| Crystal | Space group | Functional | Result |
|---|---|---|---|
| K2NaCuCl5 | Cmc21 | r2SCAN+U+rVV10 | V_zz(Na) 0.68 ×10²¹ V/m²; electric field gradient asymmetry η at the sodium nucleus 0.42; magnitude of the Na quadrupole coupling constant 1.71 MHz; maximum sodium nuclear quadrupole resonance (NQR) frequency 0.881 MHz; V_zz(Cu) 22.4 ×10²¹ V/m²; electric field gradient asymmetry η at the copper nucleus 0.30 |
| YMnGe | P4/nmm | r2SCAN | V_zz(Ge) 1.96 ×10²¹ V/m²; electric field gradient asymmetry η at the germanium nucleus 0.00; magnitude of the Ge quadrupole coupling constant 9.28 MHz; maximum germanium nuclear quadrupole resonance (NQR) frequency 1.55 MHz |
| Rh5GaB2 | Immm | r2SCAN | V_zz(Ga) 5.73 ×10²¹ V/m²; electric field gradient asymmetry η at the gallium nucleus 0.40; magnitude of the Ga quadrupole coupling constant 23.7 MHz; maximum gallium nuclear quadrupole resonance (NQR) frequency 12.2 MHz; V_zz(B) -0.37 ×10²¹ V/m²; electric field gradient asymmetry η at the boron nucleus 0.10 |
| RbAm2SbS8 | Cm | r2SCAN+rVV10 | V_zz(Rb) 2.59 ×10²¹ V/m²; electric field gradient asymmetry η at the rubidium nucleus 0.60; magnitude of the Rb quadrupole coupling constant 8.35 MHz; maximum rubidium nuclear quadrupole resonance (NQR) frequency 4.42 MHz; V_zz(Sb) -17.9 ×10²¹ V/m²; electric field gradient asymmetry η at the antimony nucleus 0.69 |
| U3Al2Si3 | I4cm | r2SCAN | V_zz(Al) 1.03 ×10²¹ V/m²; electric field gradient asymmetry η at the aluminum nucleus 0.64; magnitude of the Al quadrupole coupling constant 3.64 MHz; maximum aluminum nuclear quadrupole resonance (NQR) frequency 1.02 MHz |
| Cs2CdCl3F | Immm | r2SCAN+rVV10 | V_zz(F) 9.83 ×10²¹ V/m²; electric field gradient asymmetry η at the fluorine nucleus 0.07 |
| Ag5ClF4 | I4/m | r2SCAN | V_zz(Cl) 3.65 ×10²¹ V/m²; electric field gradient asymmetry η at the chlorine nucleus 0.00; magnitude of the Cl quadrupole coupling constant 7.20 MHz; maximum chlorine nuclear quadrupole resonance (NQR) frequency 3.60 MHz; V_zz(F) 2.46 ×10²¹ V/m²; electric field gradient asymmetry η at the fluorine nucleus 0.01 |
| AgPtIrO6 | P-31c | r2SCAN | V_zz(Ag) 3.18 ×10²¹ V/m²; V_zz(O) -10.2 ×10²¹ V/m²; electric field gradient asymmetry η at the oxygen nucleus 0.27; magnitude of the O quadrupole coupling constant 6.33 MHz; maximum oxygen nuclear quadrupole resonance (NQR) frequency 1.87 MHz |
| Ca3MnN4 | Pmn21 | r2SCAN | V_zz(Mn) -5.84 ×10²¹ V/m²; electric field gradient asymmetry η at the manganese nucleus 0.11; magnitude of the Mn quadrupole coupling constant 46.6 MHz; maximum manganese nuclear quadrupole resonance (NQR) frequency 13.9 MHz |
| Ca2ZnGa | Amm2 | r2SCAN | V_zz(Zn) 7.00 ×10²¹ V/m²; electric field gradient asymmetry η at the zinc nucleus 0.58; magnitude of the Zn quadrupole coupling constant 20.7 MHz; maximum zinc nuclear quadrupole resonance (NQR) frequency 5.86 MHz; V_zz(Ga) 8.28 ×10²¹ V/m²; electric field gradient asymmetry η at the gallium nucleus 0.65 |
| Sc6Sb2TeSe3 | C2/m | r2SCAN | V_zz(Sb) -0.52 ×10²¹ V/m²; electric field gradient asymmetry η at the antimony nucleus 0.07; magnitude of the Sb quadrupole coupling constant 6.80 MHz; maximum antimony nuclear quadrupole resonance (NQR) frequency 2.04 MHz; V_zz(Te) 3.59 ×10²¹ V/m²; electric field gradient asymmetry η at the tellurium nucleus 0.33 |
| LaRuGa4 | Pmma | r2SCAN | V_zz(La) 6.47 ×10²¹ V/m²; electric field gradient asymmetry η at the lanthanum nucleus 0.76; magnitude of the La quadrupole coupling constant 32.2 MHz; maximum lanthanum nuclear quadrupole resonance (NQR) frequency 6.48 MHz; V_zz(Ru) 0.92 ×10²¹ V/m²; electric field gradient asymmetry η at the ruthenium nucleus 0.86 |
| Sc2ZrGa6 | P6/mmm | r2SCAN | V_zz(Sc) -1.83 ×10²¹ V/m²; electric field gradient asymmetry η at the scandium nucleus 0.00; magnitude of the Sc quadrupole coupling constant 9.75 MHz; maximum scandium nuclear quadrupole resonance (NQR) frequency 2.09 MHz; V_zz(Zr) -4.94 ×10²¹ V/m²; electric field gradient asymmetry η at the zirconium nucleus 0.00 |
| Tl2AgBiCl6 | P21/c | r2SCAN+rVV10 | V_zz(Tl) -3.08 ×10²¹ V/m²; electric field gradient asymmetry η at the thallium nucleus 0.39; V_zz(Ag) 1.42 ×10²¹ V/m²; electric field gradient asymmetry η at the silver nucleus 0.81; V_zz(Bi) 1.12 ×10²¹ V/m²; electric field gradient asymmetry η at the bismuth nucleus 0.87 |
| La5CuTi2O7S5 | Pnma | r2SCAN | V_zz(Cu) -0.70 ×10²¹ V/m²; electric field gradient asymmetry η at the copper nucleus 0.14; magnitude of the Cu quadrupole coupling constant 3.72 MHz; maximum copper nuclear quadrupole resonance (NQR) frequency 1.87 MHz |
| CoNiRhIr | R3m | r2SCAN | V_zz(Co) -1.13 ×10²¹ V/m²; electric field gradient asymmetry η at the cobalt nucleus 0.00; magnitude of the Co quadrupole coupling constant 11.4 MHz; maximum cobalt nuclear quadrupole resonance (NQR) frequency 2.45 MHz; V_zz(Ni) 1.64 ×10²¹ V/m²; electric field gradient asymmetry η at the nickel nucleus 0.00 |
| Ga3Bi2 | R-3c | r2SCAN+rVV10 | V_zz(Ga) 3.42 ×10²¹ V/m²; electric field gradient asymmetry η at the gallium nucleus 0.63; magnitude of the Ga quadrupole coupling constant 14.1 MHz; maximum gallium nuclear quadrupole resonance (NQR) frequency 7.52 MHz; V_zz(Bi) 24.8 ×10²¹ V/m²; electric field gradient asymmetry η at the bismuth nucleus 0.00 |
| Mg2Zn15Ga2 | R-3m | r2SCAN | V_zz(Mg) 0.89 ×10²¹ V/m²; electric field gradient asymmetry η at the magnesium nucleus 0.00; magnitude of the Mg quadrupole coupling constant 4.28 MHz; maximum magnesium nuclear quadrupole resonance (NQR) frequency 1.28 MHz; V_zz(Ga) -6.02 ×10²¹ V/m²; electric field gradient asymmetry η at the gallium nucleus 0.00 |
| Ba2NiPd3Sn4 | P-4m2 | r2SCAN | V_zz(Ba) 1.09 ×10²¹ V/m²; electric field gradient asymmetry η at the barium nucleus 0.76; magnitude of the Ba quadrupole coupling constant 6.24 MHz; maximum barium nuclear quadrupole resonance (NQR) frequency 3.41 MHz; V_zz(Ni) -0.02 ×10²¹ V/m² |
| MoRh2Ir | Cmcm | r2SCAN | V_zz(Mo) -2.40 ×10²¹ V/m²; electric field gradient asymmetry η at the molybdenum nucleus 0.56; magnitude of the Mo quadrupole coupling constant 1.28 MHz; maximum molybdenum nuclear quadrupole resonance (NQR) frequency 0.363 MHz; V_zz(Rh) 1.26 ×10²¹ V/m²; electric field gradient asymmetry η at the rhodium nucleus 0.82 |
| MgZr2Ru5Si2 | P4/mbm | r2SCAN | V_zz(Mg) -0.01 ×10²¹ V/m²; V_zz(Zr) -4.82 ×10²¹ V/m²; electric field gradient asymmetry η at the zirconium nucleus 0.92; magnitude of the Zr quadrupole coupling constant 20.5 MHz; maximum zirconium nuclear quadrupole resonance (NQR) frequency 5.50 MHz; V_zz(Si) 1.07 ×10²¹ V/m² |
| Ba2Au3InSb4 | P-4m2 | r2SCAN+rVV10 | V_zz(Ba) -1.26 ×10²¹ V/m²; electric field gradient asymmetry η at the barium nucleus 0.04; magnitude of the Ba quadrupole coupling constant 7.18 MHz; maximum barium nuclear quadrupole resonance (NQR) frequency 3.59 MHz; V_zz(In) -9.27 ×10²¹ V/m²; electric field gradient asymmetry η at the indium nucleus 0.00 |
| NbVGaC | P-6m2 | r2SCAN | V_zz(Nb) 4.72 ×10²¹ V/m²; electric field gradient asymmetry η at the niobium nucleus 0.01; magnitude of the Nb quadrupole coupling constant 36.5 MHz; maximum niobium nuclear quadrupole resonance (NQR) frequency 6.08 MHz; V_zz(V) 0.70 ×10²¹ V/m²; electric field gradient asymmetry η at the vanadium nucleus 0.02 |
| SrNiPdGa | R3m | r2SCAN | V_zz(Sr) -9.19 ×10²¹ V/m²; electric field gradient asymmetry η at the strontium nucleus 0.00; magnitude of the Sr quadrupole coupling constant 67.8 MHz; maximum strontium nuclear quadrupole resonance (NQR) frequency 11.3 MHz; V_zz(Ni) 2.71 ×10²¹ V/m²; electric field gradient asymmetry η at the nickel nucleus 0.00 |